According to r2SCAN, orthorhombic Li2Sr2Ge3 (Cmcm) has a nearest neighbours (Ge–Ge) of 2.47 Å, a nearest neighbours (Li–Li) of 2.75 Å, a nearest neighbours (Li–Ge) of 2.77 Å, a nearest neighbours (Li–Sr) of 3.24 Å and a nearest neighbours (Sr–Ge) of 3.25 Å.

According to r2SCAN+U, tetragonal PaWO4 (I-4m2) has a formation energy of -2.8 eV per atom.

At the r2SCAN+rVV10 level, copper indium diselenide (101) on AgScO2(0001) shows a work of separation of 1.48 J/m², a shortest distance across of 2.10 Å and an interface dipole of 1.84 eV.

At the r2SCAN with spin–orbit coupling level, holes in AgCu2PS4 (I-42m) shows a highest power factor over relaxation time (300 K) of 46 ×10¹⁰ W/(m K² s), a highest power factor over relaxation time (600 K) of 74 ×10¹⁰ W/(m K² s) and a highest power factor over relaxation time (900 K) of 80 ×10¹⁰ W/(m K² s).